First-principles data

Within DFT-r2SCAN, cubic cesium silver calcium fluoride CsAg3Ca4F12 in Im-3, #204 is found to have a closest Ca–F contact distance of 2.26 angstrom, a closest Ag–F contact distance of 2.39 angstrom and a closest Cs–F contact distance of 3.07 angstrom. tetragonal intermetallic TaFe2Pd9 in P4/mmm, #123 was studied in DFT-r2SCAN, where its n(Ta 5d) per atom summed over filled states equals 3.6, its barycentre of the filled part of the Ta 5d band referenced to the Fermi energy equals -3.55 eV, its n(Fe 3d) per atom summed over filled states equals 6.3, its barycentre of the filled part of the Fe 3d band referenced to the Fermi energy equals -4.16 eV, its n(Pd 4d) per atom summed over filled states equals 9.3 and its barycentre of the filled part of the Pd 4d band referenced to the Fermi energy equals -3.08 eV. Sn migration by the interstitial mechanism in Si2N2O in Cmc21 (orthorhombic, charge 0) was studied in DFT-r2SCAN, where its migration barrier height along [0 0 1] equals 0.99 eV. tetragonal scandium manganese tin carbide Sc2MnSnC in P4/mmm, #123 was studied in DFT-r2SCAN, where its maximum sphere-projected spin moment equals 3.35 μB.